First-principles data

Compound; Space group; Method; Result
BaZnAl3; I4mm; HISS; "cell volume V (10 atoms) 226.5 Å³; volume per atom 22.65 Å³"
TiNiSi-type YbPdSn; -; r2SCAN meta-GGA; "cell volume V 264.1 Å³; number of atoms in the cell 12; volume per atom 22.01 Å³"
hexagonal MgCdCu3Ga; P63mc; HSE12; cell volume (12 atoms) 180.5 Å³
tetragonal TaSn; I4/mmm; r2SCAN meta-GGA; "unit-cell volume 179.7 Å³; number of formula units Z 4"
Pb3Zn3S4Te2; P3m1; r2SCAN meta-GGA; "unit cell volume 345.1 Å³; number of atoms in the cell 12"
triclinic Ca5V3O13; P-1; r2SCAN+U; "unit cell volume 560.7 Å³; number of atoms in the cell 42; volume per atom 13.35 Å³"
tetragonal LaPb; I41/amd; DFT (PBEsol); "cell volume V 244.4 Å³; number of formula units Z 4"
orthorhombic Co2PtNi; Pmma; MACE-MPA-0 (machine-learned potential); volume of the unit cell (8 atoms) 98.19 Å³
zinc-blende GaAs; F-43m; r2SCAN+rVV10; volume of the unit cell (Z = 4) 180.2 Å³
tetragonal Hf4Zr2SiGeO16; P-4m2; MACE-MPA-0+D3(BJ) (machine-learned potential); volume of the conventional unit cell (24 atoms) 296.5 Å³
tetragonal Y2Cu4Bi5; I4/mmm; r2SCAN meta-GGA; "cell volume 514.4 Å³; number of atoms in the cell 22"
tetragonal La2Cu; I4/mcm; HSEsol; conventional cell volume (Z = 4) 336.0 Å³
monoclinic K2Li3Br5; C2/m; DFT (PBEsol); unit-cell volume (20 atoms) 529.4 Å³
cubic Ca2HfSnO6; Fm-3m; DFT (PBEsol); "cell volume (40 atoms) 527.8 Å³; volume per atom 13.19 Å³"
cubic CaPdAuSn; F-43m; r2SCAN meta-GGA; conventional cell volume (Z = 4) 322.7 Å³
tetragonal CoNi3Ge2; P4mm; DFT (PBEsol); "volume of the conventional unit cell 70.95 Å³; number of atoms in the cell 6"
monoclinic CaAu2HfO4; C2/c; r2SCAN meta-GGA; unit cell volume (32 atoms) 489.9 Å³
orthorhombic TaPt2; Cmcm; SG4; "unit cell volume 189.9 Å³; number of atoms in the cell 12"
orthorhombic GeSiO4; Cmmm; rigid-ion Morse (force field); "volume of the conventional unit cell 106.4 Å³; number of formula units Z 2"
cubic Ni8FeS8; Fm-3m; r2SCAN meta-GGA; unit cell volume (Z = 4) 998.9 Å³
tetragonal KTbTe4; P4/nbm; r2SCAN+rVV10; "conventional cell volume 402.1 Å³; number of atoms in the cell 12"
CrFe3; P4/mmm; PET-OMat-S (machine-learned potential); "volume of the conventional unit cell 45.52 Å³; number of formula units Z 1"
hexagonal GdInO3; P63/mmc; r2SCAN meta-GGA; "unit cell volume 145.1 Å³; number of atoms in the cell 10"
monoclinic RbBaBiF6; Cm; r2SCAN meta-GGA; "volume of the unit cell 335.7 Å³; number of formula units Z 2"